Q: What does HSE give for the aluminum chromium oxide AlCrO₃ in No. 148?
A: The calculated direct band gap is 5.37 eV.

Q: What does r2SCAN+rVV10 give for the potassium lead plutonium telluride K₂PbPuTe₄ in No. 10?
A: The calculated direct band gap is 0.41 eV.

Q: What does HSE give for the barium arsenide BaAs in No. 187?
A: The calculated direct band gap is 1.44 eV and the calculated band-gap energy (incl. SOC) is 0.88 eV.

Q: What does r²SCAN give for Ba₂Ta₆O₂₁Te₂ in No. 12?
A: The calculated direct band gap is 3.43 eV and the calculated band-gap energy (incl. SOC) is 3.31 eV.

Task: estimate the HSE result for the scandium tantalum oxide Sc₃TaO₇ in No. 63.
Answer: calculated direct band gap 4.73 eV, calculated band-gap energy (incl. SOC) 4.71 eV and calculated Eg^dir (with SOC) 4.71 eV

Q: What does HSE give for BrOF₈P in No. 33?
A: The calculated direct band gap is 5.78 eV.

Task: estimate the HSE result for C₆H₈N₂O in No. 14.
Answer: calculated direct band gap 4.27 eV and calculated band-gap energy (incl. SOC) 4.27 eV

Task: estimate the HSE result for the barium strontium zinc oxide BaSr₂ZnO₄ in No. 63.
Answer: calculated direct band gap 4.37 eV and calculated band-gap energy (incl. SOC) 4.33 eV

Task: estimate the revPBE result for KV2O4(IO3)3 in Ima2.
Answer: calculated direct band gap 1.87 eV

Task: estimate the HSE result for alpha-SeO₂.
Answer: calculated direct band gap 5.34 eV and calculated band-gap energy (incl. SOC) 5.06 eV

Q: What does HSE give for the calcium lead oxide CaPbO₃ in No. 62?
A: The calculated direct band gap is 1.71 eV.

Q: What does HSE give for CsNaV2Br8 in R-3?
A: The calculated direct band gap is 3.18 eV.